* CdMgSeTe (R3m), at 3 GPa: PBEsol on HSE06 bands + spin-orbit coupling electron mobility along the c axis at 300 K 494.9 cm²/Vs, direction-averaged hole drift mobility at 300 K 103.0 cm²/Vs, hole mobility in the ab plane at 300 K 147.3 cm²/Vs, hole mobility along the c axis at 300 K 14.44 cm²/Vs